formula, space group, method, result
W4Mn, I4/m, DFT (r2SCAN), W 5d orbital occupancy per atom 5.0; W 5d-band center vs. EF (occupied states) -2.82 eV; Mn 3d orbital occupancy per atom 5.6; Mn 3d-band center vs. EF (occupied states) -2.42 eV
CaGeWO6, P-31c, DFT (r2SCAN), Ge 4s orbital occupancy per atom 0.6; occupied Ge 4s band centre relative to the VBM -6.78 eV; Ge 4p orbital occupancy per atom 0.9; occupied Ge 4p band centre relative to the VBM -4.19 eV; W 5d orbital occupancy per atom 3.0; occupied W 5d band centre relative to the VBM -3.86 eV
BaCrSbO6, P312, r2SCAN+U, Ba 5p orbital occupancy per atom 5.9; occupied Ba 5p band centre relative to the VBM -10.43 eV; Cr 3d orbital occupancy per atom 3.8; occupied Cr 3d band centre relative to the VBM -3.48 eV; Sb 5s orbital occupancy per atom 0.7; occupied Sb 5s band centre relative to the VBM -7.57 eV
ScTiCoNi, F-43m, DFT (r2SCAN), Sc 3d orbital occupancy per atom 2.0; Sc 3d-band center vs. EF (occupied states) -2.44 eV; Ti 3d orbital occupancy per atom 2.9; Ti 3d-band center vs. EF (occupied states) -2.12 eV; Co 3d orbital occupancy per atom 7.8; Co 3d-band center vs. EF (occupied states) -2.45 eV